When orthorhombic Ba2Ta2O7 (Cmcm, #63) is calculated with HSE06, the net magnetisation is 0.00 μB per formula unit.
When double perovskite LiLa2RuO6 is calculated with AM05 (remark: not the ground state), the net magnetisation is 3.0 μB per formula unit.
When rhombohedral cesium lead fluoride is calculated with r2SCAN+rVV10, the net magnetisation is 0.00 μB per formula unit.
We ran r2SCAN on rhombohedral W3Mo3Co7 (R3m, #160) (remark: another spin order may be lower) and found that its net magnetisation is 11.16 μB per formula unit.
When YMoSi (P4/nmm) is calculated with HSE06, the net magnetisation is 0.46 μB per formula unit.
We ran r2SCAN+rVV10 on cubic hafnium selenite (Hf(SeO3)2) (Pa-3, #205) and found that its net magnetisation is 0.00 μB per formula unit.
We ran LDA+U on trigonal LiCrSe2 (P-3m1, #164) and found that its net magnetisation is 3.0 μB per formula unit.
We ran r2SCAN+rVV10 on orthorhombic LiMgGaAs2 (Fdd2, #43) and found that its net magnetisation is 0.00 μB per formula unit.
We ran r2SCAN+U on monoclinic CoP4O12 (C2/c, #15) and found that its net magnetisation is 0.00 μB per formula unit.
We ran r2SCAN on Rh2BiSb (Pmn21) and found that its net magnetisation is 0.00 μB per formula unit.
We ran vdW-DF-cx on rhombohedral SmSI (R-3m, #166) (remark: 4f moments left out) and found that its net magnetisation is 0.00 μB per formula unit.
When triclinic CaCoP2O7 (P-1, #2) is calculated with r2SCAN+U, the net magnetisation is 0.00 μB per formula unit.
When Mn2PbAl (P4/mmm) is calculated with optB86b-vdW (remark: doubtful: the cells may differ in a second way, such as a distortion that only some of them made, so their differences needn't come from the stated change; another spin order may be lower), the net magnetisation is 5.94 μB per formula unit.
When Co2ZnSn (I4/mmm) is calculated with TM (remark: another spin order may be lower), the net magnetisation is 0.85 μB per formula unit.
When monoclinic VSnS2Se2 (Pm, #6) is calculated with LDA (remark: another spin order may be lower), the net magnetisation is 0.54 μB per formula unit.
When tetragonal Ba2Mn3CuSb3Te (P4/nmm, #129) is calculated with r2SCAN, the net magnetisation is 0.00 μB per formula unit.
When orthorhombic ScMoO4 (Pbcn, #60) is calculated with r2SCAN+U, the net magnetisation is 0.00 μB per formula unit.
When monoclinic Ba2TmBiO6 (C2/m, #12) is calculated with PBE (remark: 4f moments left out), the net magnetisation is 0.00 μB per formula unit.
We ran r2SCAN on rhombohedral SnReF6 (R-3, #148) and found that its net magnetisation is 0.00 μB per formula unit.
We ran HSE06 on cubic In2SiF6 (Fm-3m, #225) and found that its net magnetisation is 0.00 μB per formula unit.
When hexagonal LaNi2 (P6/mmm, #191) is calculated with r2SCAN, the net magnetisation is 0.00 μB per formula unit.
When orthorhombic dichromium carbide (Cr2C) (Pnnm, #58) is calculated with PBEsol, the net magnetisation is 0.00 μB per formula unit.
We ran r2SCAN on cubic Ba2SrIrO6 (Fm-3m, #225) and found that its net magnetisation is 0.00 μB per formula unit.
When rhombohedral Y2MgIrO6 (R3, #146) is calculated with r2SCAN, the net magnetisation is 0.00 μB per formula unit.